Calculated properties

crystal; space group; functional; remark; result
BaSrCa5Bi2SiO6; Cmcm, no. 63; PBEsol; -; total spin moment per formula unit 0.00 μB
ScZr2Zn; P4/mmm, no. 123; r²SCAN; -; magnetic moment 0.00 μB/formula unit
Cs2CaH4; I4/mmm, no. 139; r2SCAN+rVV10; -; M_tot per f.u. 0.00 μ_B
Ta3Co4Be7Si; Fm-3m, no. 225; r²SCAN; the magnetic order is undecided; total magnetization 0.00 μB per formula unit
1T-MnO2; -; PBEsol+SOC; -; total magnetization 3.00 μB per formula unit
NaPrRuH6; F-43m, no. 216; HSE06; another spin order may be lower; total spin moment 2.00 μB per formula unit
Zr6MnTe2; P-62m; r²SCAN; -; net moment 2.31 μB/formula unit
As2RuFeO6; R3m, no. 160; vdW-DF-C09; another spin order may be lower; net moment per formula unit 5.30 μB
LiFeAs; P4/nmm, no. 129; PBE; -; total magnetic moment 0.34 μB per formula unit
MnMo2O8; P-1, no. 2; r2SCAN+U; -; M_tot per f.u. 0.00 μ_B
CeRuSn; C2/m, no. 12; r²SCAN; -; magnetic moment 0.00 μB/formula unit
InGa2AlO6; C2/m, no. 12; PBEsol; -; net moment 0.00 μB/formula unit
L12 Fe3Pt; -; PBE; -; net moment per formula unit 8.70 μB
orthorhombic perovskite CaCrO3; -; HSE06; not the ground state; total spin moment 2.0 μB per formula unit
ScAgPo2; P3m1, no. 156; r2SCAN+rVV10; -; magnetic moment 0.00 μB per formula unit
BaCoSnS4; I-4, no. 82; PBE; another spin order may be lower; total spin moment 3.00 μB/formula unit
W2TaReS8; P-6m2, no. 187; PBE+D3(BJ); another spin order may be lower; magnetic moment 0.51 μB per formula unit
Ba2ZnO2I2; C2/m, no. 12; HSEsol; -; magnetic moment 0.00 μB per formula unit
CeOBr2; P63/mmc; HSE06+D3; -; net moment 0.00 μB/formula unit
PdTaBO6; P21/c, no. 14; r²SCAN; -; total magnetic moment 0.00 μB per formula unit
CaY3Al8; R3m, no. 160; r²SCAN; -; total spin moment 0.00 μB/formula unit
CuV2O6; P-1, no. 2; r2SCAN+U; the magnetic order is undecided; total magnetization 0.00 μB per formula unit
YFeC2; Amm2, no. 38; r²SCAN; -; magnetic moment 0.00 μB per formula unit
RbAgFeO2; Cccm, no. 66; PBE+U; -; net moment 0.00 μB/formula unit